DFT results

* In3 Mg1 Rh3 [R-3m, #166]: r2SCAN+rVV10 (remark: 73% if the elements aren't told apart) area fraction of the dominant facet family in the Wulff shape 41 %